Within Meep, on r²SCAN+rVV10 with the gap of HSE06, GaReGe in No. 129 is found to have a photomask dense-line image contrast of 93.9 % and a mask's best-focus shift between two pitches of 5.2 nm.